First-principles data

## Y6MnBi2 (space group P-62m)
r2SCAN+rVV10 results
unit cell volume (Z = 1): 259.9 Å³
volume per atom: 28.88 Å³

## tetragonal Ag5ZrMg4 (space group #123)
TM results
unit cell volume: 180.0 Å³
number of formula units Z: 1

## Cu6SbAsS8 (space group P-42m)
r²SCAN results
unit cell volume (Z = 1): 300.0 Å³

## ZrNi4As2 (space group P42/mnm)
GGA-PBE results
unit cell volume (Z = 2): 189.0 Å³
volume per atom: 13.50 Å³

## cubic NbN (space group #225)
GGA-PBE results
unit cell volume (Z = 4): 86.25 Å³

## monoclinic AgNi3Co4 (space group #10)
MACE-MPA-0 (machine-learned potential) results
unit cell volume: 95.01 Å³
number of formula units Z: 1

## HfPdAl (space group F-43m)
r²SCAN results
unit cell volume: 235.1 Å³
number of atoms in the cell: 12

## orthorhombic Al2Mg (space group #65)
GGA-PBE results
unit cell volume: 219.5 Å³
number of atoms in the cell: 12

## Zn4SSeTe2 (space group Cm)
GGA-PBEsol results
unit cell volume (16 atoms): 388.6 Å³

## rhombohedral Ga4CdAs4S (space group #160)
r²SCAN results
unit cell volume (hexagonal axes, Z = 3): 696.3 Å³
volume per atom: 23.21 Å³

## tetragonal CrMn2Si (space group #139)
r²SCAN results
remark: doubtful: it relaxed to a cell whose proportions differ from the given one's by over 8%
unit cell volume: 193.1 Å³
number of atoms in the cell: 16

## RbMg4Sb3 (space group P4/mmm)
vdW-DF2 results
unit cell volume (8 atoms): 266.7 Å³
volume per atom: 33.34 Å³

## 1T-PtSe2 (space group #164)
optB88-vdW results
unit cell volume (3 atoms): 66.26 Å³

## trigonal ZnHg2SSe2 (space group #156)
r²SCAN results
unit cell volume: 312.1 Å³
number of atoms in the cell: 12

## tetragonal Sn3CuO4 (space group #99)
rev-vdW-DF2 results
unit cell volume (Z = 1): 134.0 Å³
volume per atom: 16.74 Å³

## Tl4Ga4Se6TeS (space group Amm2)
PET-MAD-S 1.6 (machine-learned potential) results
unit cell volume: 863.5 Å³
number of formula units Z: 2

## orthorhombic SiGe2 (space group #58)
PET-OMAD-S (machine-learned potential) results
remark: doubtful: it relaxed to a cell whose proportions differ from the given one's by over 8%
unit cell volume: 107.0 Å³
number of formula units Z: 2

## tetragonal ordered PbGe0.5Sn0.5 (space group #115)
PET-OMAD-S (machine-learned potential) results
unit cell volume: 139.2 Å³
number of atoms in the cell: 4

## tetragonal LiRbO (space group #129)
DFT-LDA results
unit cell volume: 85.21 Å³
number of formula units Z: 2

## HfZr3S8 (space group C222)
r²SCAN results
unit cell volume: 573.5 Å³
number of formula units Z: 2

## monoclinic WPO4F (space group #15)
PET-OMat-S (machine-learned potential) results
unit cell volume (Z = 4): 401.0 Å³

## NbRuRhAl (space group P4mm)
PET-OMat-S (machine-learned potential) results
unit cell volume: 59.53 Å³
number of atoms in the cell: 4

## triclinic CaNaAs3O9 (space group #2)
r2SCAN+rVV10 results
unit cell volume: 382.5 Å³
number of atoms in the cell: 28
volume per atom: 13.66 Å³

## monoclinic HfI2Br (space group #12)
r²SCAN results
unit cell volume: 587.7 Å³
number of atoms in the cell: 16

## tetragonal AlLiO2 (space group #122)
DFT-LDA results
unit cell volume: 157.5 Å³
number of formula units Z: 4

## orthorhombic InTi4N2 (space group #63)
r²SCAN results
unit cell volume (28 atoms): 371.0 Å³

## tetragonal CuAg2 (space group #139)
DFT-LDA results
unit cell volume (6 atoms): 86.39 Å³

## tetragonal SmSb2O4Cl (space group #123)
GGA-PBEsol results
unit cell volume: 124.7 Å³
number of formula units Z: 1

## skutterudite Ru4LaSb12
r²SCAN results
unit cell volume: 813.5 Å³
number of atoms in the cell: 34

## tetragonal Ga7As6Sb (space group #119)
DFT-LDA results
unit cell volume (28 atoms): 643.4 Å³
volume per atom: 22.98 Å³

## Ba2RuSnO6 (space group Fm-3m)
SevenNet-0 (machine-learned potential) results
unit cell volume: 569.1 Å³
number of atoms in the cell: 40
volume per atom: 14.23 Å³

## orthorhombic Ga2Ta3B2 (space group #71)
r2SCAN+SOC results
unit cell volume: 183.6 Å³
number of formula units Z: 2